Simulation summary

Cu5Ga2S7 (C2) by DFT-r2SCAN -> energy above hull 0.0 meV/atom, cohesive energy 3.82 eV/atom, states at Fermi level 0.59 per eV per atom, unenhanced Sommerfeld coefficient 19.5 mJ/(mol K²), density 4.48 g/cm³